Calculated properties

NbTe4 (niobium telluride) (space group No. 124) by r2SCAN -> conventional cell volume 301.0 Å³, number of formula units Z 2
GaB2As2Sb (space group No. 156) by PBEsol -> conventional cell volume (Z = 1) 107.4 Å³
Al2TeSe (space group No. 160) by PBE+D3(BJ)+SOC -> conventional cell volume (hexagonal axes) 328.9 Å³, number of formula units Z 3
SrCrN2 (strontium chromium nitride) (space group No. 14) by r2SCAN -> conventional cell volume (Z = 4) 237.6 Å³
TaNb2CN2 (space group No. 187) by PBEsol -> conventional cell volume (6 atoms) 65.02 Å³
Th2Se4SCl (space group No. 25) by r²SCAN+rVV10 -> conventional cell volume (8 atoms) 218.2 Å³
AgHgF4 (silver mercury fluoride) (space group No. 140) by r2SCAN -> conventional cell volume (24 atoms) 337.0 Å³
Pb8ThTi7O32 (lead thorium titanium oxide) (space group No. 42) by HSE06 -> conventional cell volume (Z = 4) 2379 Å³
Zr3GaSe (zirconium gallium selenide) (space group No. 63) by HSE06 -> conventional cell volume 419.6 Å³, number of formula units Z 4, volume per atom 20.98 Å³
Nb3W intermetallic (space group No. 225) by PET-MAD-S 1.6 (machine-learned potential) -> conventional cell volume (Z = 4) 280.9 Å³
Zr3MoN4 (space group Cmmm) by r2SCAN -> conventional cell volume 184.9 Å³, number of formula units Z 2
Cd3MgZn2O6 (cadmium magnesium zinc oxide) (space group No. 157) by r²SCAN+rVV10 -> conventional cell volume (Z = 1) 165.5 Å³, volume per atom 13.79 Å³